Crystal, Symmetry, Functional, SOC-corrected formation energy [eV per atom], N(E_F) including spin-orbit coupling [per eV per atom]
Cm3P2S, "Immm, #71", DFT-r2SCAN, -1.873, 0.27